KNa2SbO4 (I-42m) was studied in r2SCAN, where its mean lattice thermal conductivity at 300 K equals 2.786 W/(m K), its lattice thermal conductivity across the c axis at 300 K equals 3.220 W/(m K), its lattice thermal conductivity along the c axis at 300 K equals 1.917 W/(m K) and its mean lattice thermal conductivity at 300 K with a single isotope of each element equals 2.789 W/(m K).
ordered Sc0.75In0.25N (Pm-3m) (at a pressure of 1.5 GPa) was studied in PET-OMat-S (machine-learned potential), where its mean lattice thermal conductivity at 300 K equals 15.68 W/(m K) and its mean lattice thermal conductivity at 300 K with a single isotope of each element equals 15.69 W/(m K).